First-principles data

BaRuSi [P4/nmm] was studied in DFT (r2SCAN), where its absorption cross section per unit volume of a small sphere in water from 400 to 700 nm equals 20 μm²/μm³ and its absorption cross section per unit volume of a small sphere in water from 700 to 1350 nm equals 13 μm²/μm³.
Within DFT (r2SCAN), NbVRu [P4/nmm] is found to have an absorption cross section per unit volume of a small sphere in water from 400 to 700 nm of 7.4 μm²/μm³ and an absorption cross section per unit volume of a small sphere in water from 700 to 1350 nm of 3.9 μm²/μm³.
Within DFT (r2SCAN), Sr3MgIn [Cmcm] is found to have an absorption cross section per unit volume of a small sphere in water from 400 to 700 nm of 38 μm²/μm³ and an absorption cross section per unit volume of a small sphere in water from 700 to 1350 nm of 6.8 μm²/μm³.
Within DFT (r2SCAN), Ba2SrCu2 [P4/mbm] is found to have an absorption cross section per unit volume of a small sphere in water from 400 to 700 nm of 35 μm²/μm³ and an absorption cross section per unit volume of a small sphere in water from 700 to 1350 nm of 6.9 μm²/μm³.